formula, space group, functional, result
cubic potassium chlorostannate, -, GGA-PBE, unit cell volume 1063 Å³; number of formula units Z 4
Sc2CaSrSb2S2, I4/mmm, r²SCAN, unit cell volume 414.2 Å³; number of formula units Z 2; volume per atom 25.89 Å³
PaUC2, R-3m, r²SCAN, "unit cell volume (hexagonal axes, Z = 3) 190.7 Å³"
BeCd3Te4, Cm, r2SCAN-L, unit cell volume 510.2 Å³; number of formula units Z 2; volume per atom 31.88 Å³
hexagonal Pd2Ge, -, DFT-LDA, unit cell volume 129.0 Å³; number of atoms in the cell 9
tetragonal thallium monoselenide, -, GGA-PBEsol, unit cell volume (16 atoms) 440.2 Å³; volume per atom 27.51 Å³
potassium cadmium zinc fluoride K2CdZnF6, Fm-3m, MS2, unit cell volume 603.8 Å³; number of formula units Z 4; volume per atom 15.10 Å³
SnPbSSe, P4/mmm, PET-OMat-S (machine-learned potential), unit cell volume 110.2 Å³; number of atoms in the cell 4
W2Fe3Si, P63/mmc, r²SCAN, unit cell volume (Z = 2) 151.7 Å³
MgAg4Sb, C2/m, r²SCAN, unit cell volume 228.4 Å³; number of atoms in the cell 12; volume per atom 19.03 Å³
SnInAgCuNi2, Amm2, MACE-MPA-0 (machine-learned potential), unit cell volume (Z = 2) 214.5 Å³; volume per atom 17.88 Å³
Zr2Nb2Fe4As3P, Pm, PET-OMat-S (machine-learned potential), unit cell volume 172.3 Å³; number of atoms in the cell 12
strontium hafnium ruthenium oxide Sr3HfRu2O9, P-3m1, SevenNet-0 (machine-learned potential), unit cell volume (Z = 1) 196.1 Å³
copper magnesium molybdenum nitride CuMgMo2N3, Pc, r²SCAN, unit cell volume (Z = 10) 717.5 Å³; volume per atom 10.25 Å³
francium cerium silver telluride FrCeAgTe3, P2_1/m, r2SCAN+rVV10, unit cell volume (12 atoms) 461.6 Å³
intermetallic CsNaAu2, P4/mmm, GGA-PBEsol, unit cell volume 107.7 Å³; number of formula units Z 1
nickel platinum fluoride NiPtF6, R-3, r²SCAN, unit cell volume (hexagonal axes) 285.2 Å³; number of atoms in the cell 24
Sr11Gd3In3As12, R3, PBE+U, unit cell volume (hexagonal axes) 2515 Å³; number of formula units Z 3
type-I clathrate Cu3Ba4Ge20, -, HSEsol, unit cell volume (Z = 2) 1191 Å³
monoclinic Co2NiSe4, -, GGA-PBEsol, unit cell volume (14 atoms) 219.1 Å³; volume per atom 15.65 Å³
Zr2CoCu, Pm, GGA-PBEsol, unit cell volume (Z = 1) 65.66 Å³; volume per atom 16.41 Å³
lanthanum lead oxide LaPb3O, P4/nmm, r²SCAN, unit cell volume 272.0 Å³; number of formula units Z 2; volume per atom 27.20 Å³
magnesium zinc lead arsenide MgZnPbAs2, P3m1, r²SCAN, unit cell volume 116.3 Å³; number of atoms in the cell 5
elemental phosphorus (P), Cmce, optB86b-vdW, unit cell volume 152.1 Å³; number of atoms in the cell 8